Simulation summary

Within r²SCAN, Sc5SbSe5 (C2/m) is found to have a modulus of rigidity (G) of 45.8 GPa, an elastic modulus of 113 GPa, a Poisson's ratio of 0.23, a density of 4.87 g/cc, a bulk modulus of elasticity of 68.8 GPa and an elastic anisotropy index Aᵁ of 0.56.

tetragonal carbon diselenide (P42/mnm, #136) (at 0.5 GPa) was studied in rVV10, where its modulus of rigidity (Hill average) equals 2.41 GPa, its E_Hill equals 6.73 GPa, its C11 equals 11.33 GPa, its C12 equals 10.65 GPa and its C13 equals 10.49 GPa.

Within r2SCAN+rVV10, monoclinic C11H15N3O3 (P21, #4) is found to have a C11 of 18.0 GPa, a C12 of 10.8 GPa, a C13 of 7.8 GPa, a C22 of 14.7 GPa, a C23 of 11.3 GPa and a C33 of 13.9 GPa.

Within r2SCAN+rVV10, HfSiO4 (101) grown on OsAl2 (101) is found to have a work of separation W_sep of 2.51 J/m2, a shortest interfacial contact distance of 1.79 angstrom and a dipole-induced potential shift at the interface of -1.42 eV.

Within r²SCAN, tetragonal strontium calcium titanium nitride SrCaTi2N4 (P4mm, #99) is found to have a modulus of rigidity (G) of 44.8 GPa, an elastic modulus of 121 GPa, a Poisson's ratio of 0.35, a density of 4.15 g/cc, a bulk modulus of elasticity of 136 GPa and an elastic anisotropy index Aᵁ of 7.6.

Within r²SCAN, hexagonal ScZrTi intermetallic (P-6m2, #187) is found to have a plasma frequency ωp of 3.32 eV, an rms electron group velocity at EF of 3.09 ×10⁵ m/s, a bulk resistivity × electron mean free path of 14.8 ×10⁻¹⁶ Ω m², a lowest free-carrier plasma energy of 2.92 eV, a Drude plasma energy (maximum over directions) of 4.01 eV and a best-axis ρλ of 10.6 ×10⁻¹⁶ Ω m².

A native lanthanum interstitial in monoclinic lanthanum copper sulfide LaCuS2 (P21/c, #14) was studied in HSE, where its E(3+/2+) - E_VBM equals 1.39 eV and its E_CBM - E(3+/2+) equals 0.80 eV.

Within r²SCAN, BaCaRh4In2 (P2/m) (+3.6% biaxial strain in the (001) plane, other dimensions held) (remark: doubtful) is found to have a strain energy per atom of 27.52 meV atom⁻¹.

Within r2SCAN with HSE06 band edges, lithium substituting for calcium in monoclinic Ca4Al2Si2O11 (C2, #5) (site 2a at 0 0 0) (remark: further charges may be stable) is found to have a photoluminescence linewidth at 300 K for recombination of a conduction-band electron with the defect in charge state 0 of 0.74 eV.

Within r²SCAN, tetragonal ruthenium aluminum germanide Ru2AlGe (P4/mmm, #123) is found to have an interband part of Im ε(ω) at a photon energy of 0.5 eV of 23, an interband part of Im ε(ω) at a photon energy of 0.75 eV of 6.3, an interband part of Im ε(ω) at a photon energy of 1 eV of 3.1, an interband part of Im ε(ω) at a photon energy of 1.25 eV of 2.1, an interband part of Im ε(ω) at a photon energy of 1.5 eV of 2.2 and an interband part of Im ε(ω) at a photon energy of 2 eV of 6.1.

Within r²SCAN, a defect pair of a substitutional sulfur dopant and a native carbon interstitial in cubic carbon (Fd-3m, #227) is found to have an Eb (S_C^{2+} + C_i^{0} → (S_C-C_i)^{2+}, positive = bound) of 0.96 eV and an Eb (S_C^{+} + C_i^{0} → (S_C-C_i)^{+}, positive = bound) of 2.90 eV.

I-42d CdGeAs2(101) on I-42d AgAlSe2(101), fit 2 was studied in r2SCAN+rVV10 with HSE06 band edges (remark: this method missed its lab check), where its ΔEc (film relative to the substrate) equals -1.19 eV.

Bromine substituting for sulfur in cubic IrPS (P213, #198) was studied in HSE, where its E(+/0) - E_VBM equals 2.35 eV, its E_CBM - E(+/0) equals 0.36 eV, its E(0/-) - E_VBM equals 2.69 eV and its E_CBM - E(0/-) equals 0.02 eV.

Within r2SCAN+rVV10, Cu2CdI3Br (Cm) is found to have a Br 4p electron count per atom (filled states) of 5.6 and an occupied Br 4p band centre relative to the VBM of -3.84 eV.

orthorhombic strontium metavanadate (C222, #21) was studied in r2SCAN shifted to the HSE06 gap, where its long-wavelength refractive index equals 2.00, its high-frequency dielectric constant ε∞ equals 3.99, its index of refraction at 589 nm equals 2.06, its birefringence in the long-wavelength limit equals 0.098, its optical birefringence at 589 nm equals 0.105 and its νd equals 23.

tetragonal barium gallium arsenide Ba4GaAs4 (P42/nmc, #137) was studied in r2SCAN+rVV10, where its EFG Vzz (Ba) equals -4.76 ×10²¹ V/m², its Ba quadrupolar asymmetry parameter ηQ equals 0.88, its magnitude of CQ(Ba) equals 27.2 MHz, its highest NQR transition frequency for Ba equals 15.2 MHz, its EFG Vzz (Ga) equals 0.79 ×10²¹ V/m² and its Ga quadrupolar asymmetry parameter ηQ equals 0.00.

Within r²SCAN, the (210) facet of orthorhombic vanadium rhodium arsenide VRhAs (Pnma, #62) (outermost layer As, subsurface V, from the bulk band edges) is found to have a surface ionization potential of 4.48 eV.

The (0001) surface of Sc2Hf3Si3C (P63/mcm) was studied in r²SCAN, where its surface energy equals 1.90 J/m2.

Within r²SCAN, Mg6AlBi (Amm2) is found to have a hyperbolic bandwidth of 0.00 eV and an avg. Im ε_inter for λ from 800 to 2500 nm of 78.

Mg on Ga's site in GaAl3O6 (R-3) (in the growth that favours it most) was studied in r2SCAN with HSE06 band edges (remark: further charges may be stable), where its energy of formation for net charge 0 with the electron chemical potential at the VBM equals 1.85 eV and its energy of formation for net charge -1 with the electron chemical potential at the VBM equals 3.41 eV.

Within HSE, tetragonal Rh2CoPb intermetallic (I4/mmm, #139) is found to have an electronic density of states near the Fermi level (within about 0.2 eV) of 0.297 states/eV per atom, a near-EF spin polarization of -0.25 % and a maximum site-projected spin moment of 2.345 Bohr magnetons.

Cs2PdSe2 (Immm) was studied in r2SCAN0, where its calculated direct gap Eg,dir equals 3.227 eV.

Within r2SCAN+rVV10, C8H14CuN4O6 (P21) is found to have a C11 of 46.3 GPa, a C12 of 13.9 GPa, a C13 of 24.1 GPa, a C22 of 35.9 GPa, a C23 of 15.5 GPa and a C33 of 35.7 GPa.

Within r²SCAN, orthorhombic dicobalt carbide (Pnnm, #58) (+2.4% uniaxial strain along [100], other dimensions held) is found to have a mean nearest-neighbor separation of 1.889 angstrom, a minimum first-shell distance around C of 1.889 angstrom and a distance from carbon to the furthest atom in its first coordination sphere of 1.902 angstrom.

Within r2SCAN+rVV10, rhombohedral thallium plutonium telluride TlPuTe2 (R-3m, #166) is found to have a minimum plutonium–tellurium bond distance d_min of 3.15 angstrom and a minimum thallium–tellurium bond distance d_min of 3.45 angstrom.

monoclinic thallium actinium plutonium sulfide Tl3Ac2PuS6 (C2/m, #12) was studied in r2SCAN+rVV10, where its distance to the convex hull equals 38 meV atom⁻¹, its cohesive energy per atom equals 4.72 eV atom⁻¹, its density equals 7.05 g/cc and its heat of formation with spin-orbit effects included equals -1.600 eV atom⁻¹.

monoclinic monocalcium silicate (P21/m, #11) was studied in r²SCAN, where its B0 equals 96 GPa. Experiment gives CaSiO3 (perovskite, Pm-3m) a bulk modulus of 246 GPa (298 K, extrapolated to zero pressure (unquenchable phase), K0' fixed at 4, XRD compression).

Within r2SCAN+rVV10, orthorhombic calcium chlorite (Ccce, #68) is found to have an avg. on-site spring constant k of Ca of 120 N/m, an avg. on-site spring constant k of Cl of 385 N/m and an avg. on-site spring constant k of O of 205 N/m.

cubic BaSrZrMnO6 (F-43m, #216) was studied in r²SCAN (remark: not the ground state; doubtful), where its average electron effective mass equals 0.50 m0.

Within r²SCAN, calcite-type indium(III) borate (R-3c, #167) is found to have an EFG Vzz (In) of -3.21 ×10²¹ V/m², an In quadrupolar asymmetry parameter ηQ of 0.00, a magnitude of CQ(In) of 59.9 MHz, a highest NQR transition frequency for In of 9.98 MHz, an EFG Vzz (B) of 2.76 ×10²¹ V/m² and a B quadrupolar asymmetry parameter ηQ of 0.00.

Within r²SCAN, Fe6CoIr (P4/mmm) is found to have a Fe 3d electron count per atom (filled states) of 6.7, an occupied Fe 3d band centre relative to EF of -2.65 eV, a Co 3d electron count per atom (filled states) of 7.7, an occupied Co 3d band centre relative to EF of -2.70 eV, an Ir 5d electron count per atom (filled states) of 8.1 and an occupied Ir 5d band centre relative to EF of -3.42 eV.

Within r2SCAN+rVV10, triclinic UTa2OS6Cl6 (P-1, #2) is found to have a ratio of bulk to shear moduli (K/G) of 1.75, a speed of longitudinal sound waves of 2.47 km s⁻¹, a transverse sound velocity of 1.41 km s⁻¹, a mean sound velocity vm of 1.56 km s⁻¹, a TD of 159 K and a minimum lattice thermal conductivity κ_min of 0.34 W/m-K.